Simulation summary

Crystal  Space group  System  Functional  Remark  Result  experiment
C4H3KN2O4  C2/c  (001) surface, H termination above CO  r²SCAN+rVV10  -  out-of-plane displacement of outer hydrogen atoms (positive away from the slab centre) 0.00 Å  -
NaCa2LaS4  P2/m  -  r2SCAN  -  abs(C_Q) for La 33.0 MHz; maximum lanthanum nuclear quadrupole resonance (NQR) frequency 7.07 MHz  -
Ni2AuGa  P4/mmm  +2.4% biaxial strain in the (001) plane  HSE06  -  volume per atom 13.2 Å^3/atom  -
Pb4InSb3O13  R3m  -  r2SCAN  -  hull distance 0.0 meV atom⁻¹; crystal binding energy relative to isolated atoms 4.34 eV atom⁻¹; crystal density 8.40 g/cm³; formation enthalpy with spin-orbit coupling -1.504 eV atom⁻¹  -
Ga4Al2N3P3  R3  V_{Ga}^{0} defect (next to 3 N and 1 P), 24-atom cell  HSE06  -  total magnetization of the cell 1 Bohr magnetons; maximum site-projected spin moment 0.253 Bohr magnetons  -
Sr3Ag2Br8  C2/m  -  HSE06  -  calculated E_g^dir 4.09 eV; calculated band gap with SOC 4.07 eV  -
ordered Mg0.5Zn0.5Se  I-42d  F_{Se} defect  r²SCAN+rVV10 with HSE06 band edges  -  spectral width of the emission at room temperature (h⁺ capture, initial q = -1) 0.50 eV  -
EuF2  Fm-3m  -  r²SCAN+D3  -  polycrystalline shear modulus G 33.2 GPa; Young's modulus (isotropic average) 87.3 GPa; aggregate Poisson's ratio 0.316; stiffness matrix element C11 126 GPa; stiffness matrix element C12 55.5 GPa; stiffness matrix element C13 55.5 GPa  shear modulus 30.81 GPa (fluorite, 300 K, Hill average, ultrasonic pulse), Poisson's ratio 0.294 (fluorite, 300 K, Hill average, ultrasonic pulse), C11 107.4 GPa (fluorite, single crystal, 300 K, ultrasonic), C12 50.1 GPa (fluorite, single crystal, 77 K, ultrasonic)
NiNb3S6  P6322  -  r2SCAN  -  largest local spin moment inside an integration sphere 1.22 Bohr magnetons; E(best non-AM order) − E(best AM order) -1.1 meV per magnetic atom  -
CrW3  Immm  -  rSCAN  doubtful: it includes the strain energy of another functional's geometry  ΔE_f 0.13 eV atom⁻¹  -
AgCu2Al2  P3m1  -  PET-MAD-S 1.6 (machine-learned potential)  -  volume per atom 15.0 Å^3/atom  -
RbPCl4  C2/m  -  r²SCAN+rVV10  -  hull distance 60 meV atom⁻¹; crystal binding energy relative to isolated atoms 2.89 eV atom⁻¹; crystal density 2.25 g/cm³  -
Sc4SiS3  I4/mmm  -  r2SCAN  -  ΔE_f -1.82 eV atom⁻¹  -
pyrochlore Sc2Si2O7  Fd-3m  Ce on Sc's site  r²SCAN with HSE06 band edges  -  ZPL position for hole capture by a center of charge 0 3.30 eV; mean phonon energy of the q → q + 1 hole-capture transition with q = 0 83 meV; emission maximum assuming radiative hole capture by a center of charge 0 2.36 eV  -
ZnIn2Se3S  P1  electrons  r²SCAN + spin-orbit coupling  -  300 K Seebeck coefficient when doped to 1e+18 carriers per cubic centimeter -266 μV K⁻¹; 300 K Seebeck coefficient when doped to 1e+19 carriers per cubic centimeter -102 μV K⁻¹; 300 K Seebeck coefficient when doped to 1e+20 carriers per cubic centimeter -28 μV K⁻¹  -
Re3Si  R-3c  -  PBEsol  -  volume per atom 14.6 Å^3/atom  -
RbPbRhF6  Imma  -  r2SCAN  -  hole effective mass along the a axis 2.2 m_0; m_h* along c 2.4 m_0; b-axis hole mass m_h,b 2.7 m_0  -
Ru2ZrSn  Fm-3m  -  r2SCAN  -  B/G 1.82; longitudinal wave speed c_L 5.94 km s⁻¹; S-wave velocity V_S 3.34 km s⁻¹; Debye velocity 3.72 km s⁻¹; θ_Debye 434 K; minimum lattice contribution to the thermal conductivity 1.1 W/mK  -
SrCo2Al9  P6/mmm  (10-10) surface, a half layer of SrAl termination above 2 Al  r2SCAN  -  E_surf 1.47 J/m2  -
LuLi4  I4/m  -  r2SCAN  -  volume per atom 21.9 Å^3/atom  -
La2PN4  Pnma  -  r2SCAN  -  net magnetization 0.11 T; spin polarisation at the Fermi level -63 %  -
Ti3V2Mo3  Immm  -  r2SCAN  -  unscreened Drude plasma frequency ħω_p 4.94 eV; minimum Drude plasma frequency over polarization directions 4.18 eV; lowest bulk plasmon energy 10.79 eV; negative of the ratio of the real to the imaginary part of the permittivity at 633 nm 0.06; α_s (opaque sample) 34 %; luminous transmittance of a 10 nm thick film 17 %  -
RbKAuP  P2_1/m  -  PET-OMat-S (machine-learned potential)  -  volume per atom 31.3 Å^3/atom  -
LiTa3O8  C2/c  -  r2SCAN  -  highest LO frequency of the IR-active modes 907 cm⁻¹  -